formula & space group & functional & remark & result \\
\hline
Li3SrP2 & C2/m, no. 12 & r²SCAN & - & conventional cell volume 439.2 Å³; number of formula units Z 4 \\
BaAl & I4/mmm, no. 139 & r2SCAN+rVV10 & - & conventional cell volume (16 atoms) 539.9 Å³; volume per atom 33.74 Å³ \\
MgCr2O4 & Fd-3m, no. 227 & r2SCAN0 & - & conventional cell volume 570.6 Å³; number of atoms in the cell 56 \\
wolframite InTaO4 & - & AM05 & - & conventional cell volume (12 atoms) 146.7 Å³ \\
VTi2SiC4 & P3m1 & TM & doubtful: the cell isn't fully relaxed & conventional cell volume 95.14 Å³; number of atoms in the cell 8 \\
MgHfNi2 & Cmmm, no. 65 & SOGGA & - & conventional cell volume 119.2 Å³; number of formula units Z 2 \\
MgHgS2 & P3m1 & PBEsol & - & conventional cell volume 96.01 Å³; number of formula units Z 1; volume per atom 24.00 Å³ \\
Ti5Mo4Ir & P4/mmm, no. 123 & HSE06 & - & conventional cell volume (10 atoms) 153.2 Å³ \\
ReAl2Si & P42/mnm & r²SCAN & - & conventional cell volume (16 atoms) 282.7 Å³; volume per atom 17.67 Å³ \\
Sr2HfSnO6 & Fm-3m, no. 225 & MACE-MPA-0 (machine-learned potential) & - & conventional cell volume (40 atoms) 557.9 Å³ \\
Cs6Mg5As4S2 & Ibam, no. 72 & HSE06+D3 & - & conventional cell volume (Z = 4) 2031 Å³; volume per atom 29.87 Å³ \\
Ta5VPd2 & P-4m2 & PET-OMat-S (machine-learned potential) & - & conventional cell volume 135.3 Å³; number of atoms in the cell 8 \\
Ta2O5 & P2_1/m, no. 11 & PBE+D3(BJ) & - & conventional cell volume (14 atoms) 176.5 Å³ \\
AsSb3SeTe5 & Cm, no. 8 & MACE-MPA-0+D3(BJ) (machine-learned potential) & - & conventional cell volume (Z = 2) 586.6 Å³ \\
FeCo3S4 & I-42m & r2SCAN+D3(BJ) & doubtful & conventional cell volume (Z = 2) 270.9 Å³; volume per atom 16.93 Å³ \\
CdZn4S5 & I-4m2, no. 119 & MACE-MPA-0 (machine-learned potential) & - & conventional cell volume 426.0 Å³; number of formula units Z 2 \\
In3GaNSb3 & Pmm2 & PBEsol & - & conventional cell volume 218.3 Å³; number of formula units Z 1 \\
Hf6NiBi2 & P-62m, no. 189 & PBEsol & - & conventional cell volume 187.6 Å³; number of atoms in the cell 9 \\
fluorite-type AuIn2 & - & r2SCAN+D3(BJ) & - & conventional cell volume (12 atoms) 278.7 Å³; volume per atom 23.23 Å³ \\
Dy2O3 & Ia-3, no. 206 & AM05 & - & conventional cell volume 1175 Å³; number of atoms in the cell 80 \\
Sm3Ru & Pnma, no. 62 & PBE & - & conventional cell volume (Z = 4) 453.8 Å³ \\
ZrHf2Se6 & P-31m, no. 162 & r2SCAN+D3(BJ) & - & conventional cell volume (9 atoms) 227.0 Å³ \\
Lu3O4Br & P4/mmm, no. 123 & LDA & - & conventional cell volume 122.1 Å³; number of formula units Z 1 \\
InBi & P6_3mc, no. 186 & PET-OMat-S (machine-learned potential) & - & conventional cell volume (4 atoms) 161.2 Å³; volume per atom 40.30 Å³ \\